Calculated properties

| formula | symmetry | method | mean distance from the Se site to its first shell of neighbours [Å] |
|---|---|---|---|
| CuInW2Se8 | #15 | DFT (PBEsol) | 2.550 |